* In3S4 (R-3m, no. 166): linear response in PBEsol electron-phonon coupling λ 0.55
* Li4ON2 (Imm2): linear response in r2SCAN electron-phonon coupling λ 0.21
* Mg3B4 (R-3m, no. 166), spin-orbit: if heavy: linear response in r2SCAN electron-phonon coupling λ 0.49
* LaNi2Al3 (P6/mmm, no. 191), spin-orbit: if heavy: linear response in r2SCAN electron-phonon coupling λ 0.57
* MgMoAl2B8 (P6/mmm, no. 191): linear response in r2SCAN electron-phonon coupling λ 0.52
* ZrNbN (P4/nmm), spin-orbit: if heavy: linear response in r2SCAN electron-phonon coupling λ 0.50
* Al2Ti5N3 (R-3m, no. 166): linear response in r2SCAN electron-phonon coupling λ 0.44
* Zr5N4 (Cmmm, no. 65): linear response in r2SCAN electron-phonon coupling λ 0.99